[r2SCAN+rVV10] AlAgGeSe4 [I-4, No. 82]: signed distance to the hull of all other phases (positive above) = 41 meV atom⁻¹, cohesive energy = 3.61 eV atom⁻¹
[GGA-PBE] SnAgLu [P63mc, No. 186]: volumetric mass density = 9.56 g/cm3, signed distance to the hull of all other phases (positive above) = -83 meV atom⁻¹, cohesive energy = 3.79 eV atom⁻¹, DOS at E_F = 0.16 per eV per atom